Calculated properties

1. alpha-Al$_{2}$O$_{3}$ in R-3c, rhombohedral, C$_\text{Al}$-V$_\text{Al}$ pair: hybrid DFT (HSE06) (remark: v_Al can rearrange into a lower defect) binding energy (positive if they attract) (C_Al(+1) + v_Al(0) → C_Al–v_Al(+1)) 1.59 eV, binding energy (positive if they attract) (C_Al(+1) + v_Al(-1) → C_Al–v_Al(0)) 2.00 eV, binding energy (positive if they attract) (C_Al(+1) + v_Al(-2) → C_Al–v_Al(-1)) 2.23 eV, binding energy (positive if they attract) (C_Al(+1) + v_Al(-3) → C_Al–v_Al(-2)) 2.41 eV
2. ordered Hf$_{0.5}$Zr$_{0.5}$O$_{2}$ in Pc, monoclinic, Sc$_\text{Hf}$-Si$_\text{Hf}$ pair, an ordered alloy: PBE0 (remark: the host may rearrange around Sc_Hf–Si_Hf(+1)) binding energy (positive if they attract) (Sc_Hf(0) + Si_Hf(+1) → Sc_Hf–Si_Hf(+1)) 0.13 eV
3. m-HfO$_{2}$, Lu$_\text{Hf}$-Lu$_\text{Hf}$ pair: hybrid DFT (HSE06) (remark: the host may rearrange around Lu_Hf–Lu_Hf(+1); a lower state of Lu_Hf–Lu_Hf(+1) may be missing) binding energy (positive if they attract) (Lu_Hf(0) + Lu_Hf(+1) → Lu_Hf–Lu_Hf(+1)) 1.36 eV
4. wurtzite GaN, Al$_\text{Ga}$-Fe$_\text{Ga}$ pair: hybrid DFT (HSE06) binding energy (positive if they attract) (Al_Ga(0) + Fe_Ga(0) → Al_Ga–Fe_Ga(0)) 0.01 eV, binding energy (positive if they attract) (Al_Ga(0) + Fe_Ga(-1) → Al_Ga–Fe_Ga(-1)) 0.03 eV
5. 2H-WS$_{2}$, V$_\text{S}$-V$_\text{W}$ pair: hybrid DFT (HSE06) binding energy (positive if they attract) (Fermi level at the valence band's top) 2.24 eV, binding energy (positive if they attract) (between neutral defects) 2.24 eV
6. zinc-blende SiGe in F-43m, B on Ge's site next to Sb on Si's site, an ordered alloy: DFT (r2SCAN) binding energy (positive if they attract) (B_Ge(-1) + Sb_Si(+1) → B_Ge–Sb_Si(0)) 0.47 eV
7. alpha-quartz GeO$_{2}$ in P3$_{1}$21, trigonal, N$_\text{O}$-V$_\text{O}$ pair: hybrid DFT (HSE06) (remark: N_O–v_O(-1) has rearranged away from the named sites) binding energy (positive if they attract) (N_O(-1) + v_O(0) → N_O–v_O(-1)) 0.66 eV
8. low quartz (SiO$_{2}$), As$_\text{Si}$-V$_\text{Si}$ pair: PBE0 (remark: As_Si–v_Si(-3) may not be converged; the host may rearrange around v_Si(-2)) binding energy (positive if they attract) (As_Si(-1) + v_Si(-2) → As_Si–v_Si(-3)) 2.08 eV
9. monoclinic ZrO$_{2}$ in P2$_{1}$/c, monoclinic, Cl$_\text{O}$-Hf$_\text{Zr}$ pair: hybrid DFT (HSE06) binding energy (positive if they attract) (Cl_O(+1) + Hf_Zr(0) → Cl_O–Hf_Zr(+1)) 0.00 eV, binding energy (positive if they attract) (Cl_O(0) + Hf_Zr(0) → Cl_O–Hf_Zr(0)) 0.00 eV, binding energy (positive if they attract) (Cl_O(-1) + Hf_Zr(0) → Cl_O–Hf_Zr(-1)) 0.00 eV
10. wurtzite AlN in P63mc, Ga on Al's site next to O on N's site: hybrid DFT (HSE06) binding energy (positive if they attract) (Ga_Al(0) + O_N(+1) → Ga_Al–O_N(+1)) 0.00 eV, binding energy (positive if they attract) (Ga_Al(0) + O_N(-1) → Ga_Al–O_N(-1)) 1.16 eV
11. beta-Ga2O3 in C2/m, N on O's site next to a vacancy of Ga: hybrid DFT (HSE06) (remark: N_O–v_Ga can rearrange into a lower defect; v_Ga can rearrange into a lower defect) binding energy (positive if they attract) (between neutral defects) 2.91 eV
12. cubic CaF$_{2}$, La$_\text{Ca}$-H$_\text{i}$ pair: PBE0 binding energy (positive if they attract) (La_Ca(+1) + H_i(-1) → La_Ca–H_i(0)) 1.00 eV
13. ZnGaInO$_{4}$ in P2/m, monoclinic, Al$_\text{Zn}$-V$_\text{Ga}$ pair, an ordered alloy: hybrid DFT (HSE06) (remark: Al_Zn–v_Ga(-2) can rearrange into a lower defect; Al_Zn–v_Ga can rearrange into a lower defect; v_Ga can rearrange into a lower defect) binding energy (positive if they attract) (Fermi level at the conduction band's bottom) 1.41 eV
14. bixbyite Sc$_{2}$O$_{3}$, N$_\text{O}$-H$_\text{i}$ pair: hybrid DFT (HSE06) (remark: N_O–H_i(+5) may not be converged) binding energy (positive if they attract) (N_O(+4) + H_i(+1) → N_O–H_i(+5)) -0.73 eV
15. ZB InP, O$_\text{P}$-O$_\text{P}$ pair: hybrid DFT (HSE06) binding energy (positive if they attract) (O_P(+1) + O_P(+1) → O_P–O_P(+2)) -0.01 eV, binding energy (positive if they attract) (O_P(0) + O_P(0) → O_P–O_P(0)) 0.90 eV
16. molybdenite (MoS$_{2}$) in P6$_{3}$/mmc, hexagonal, Re$_\text{Mo}$-Se$_\text{S}$ pair: hybrid DFT (HSE06) (remark: the donor level of Re_Mo is probably too deep) binding energy (positive if they attract) (Fermi level at the valence band's top) 0.04 eV, binding energy (positive if they attract) (Fermi level at mid-gap) 0.04 eV, binding energy (positive if they attract) (Fermi level at the conduction band's bottom) 0.06 eV, binding energy (positive if they attract) (between neutral defects) 0.04 eV